Calculated properties

Zr3Co2Pd2Sn3 in I-4m2, (100) surface
functional: r2SCAN meta-GGA
E_vac − EF: 4.23 eV